## BiSbSeTe₂ (R3m, #160)
PBE+D3(BJ) results
unit cell volume (hexagonal axes): 459.2 Å³
number of formula units Z: 3